monoclinic MgZn2O3 in Cc, #9 by DFT-r2SCAN => temperature coefficient of the valence band edge at 300 K (fixed lattice) 0.27 meV/K, VBM ZPR (fixed lattice) 199 meV, VBM renormalization at 300 K without thermal expansion 245 meV
monoclinic Ag2HgGeTeS3 in Cm, #8 by DFT-r2SCAN => temperature coefficient of the valence band edge at 300 K (fixed lattice) 0.08 meV/K, VBM ZPR (fixed lattice) 30 meV, VBM renormalization at 300 K without thermal expansion 42 meV
Li7NbO6 in R3 by DFT-r2SCAN => temperature coefficient of the valence band edge at 300 K (fixed lattice) 0.44 meV/K, VBM ZPR (fixed lattice) 369 meV, VBM renormalization at 300 K without thermal expansion 435 meV